cadmium zinc sulfide CdZnS2 (space group I-42d, #122) by PET-OMAD-S (machine-learned potential) => unit cell volume 348.7 Å³, number of formula units Z 4, volume per atom 21.79 Å³
strontium molybdenum oxide Sr3MoO6 (space group P21/c, #14) by r2SCAN => volume of the conventional unit cell (20 atoms) 295.5 Å³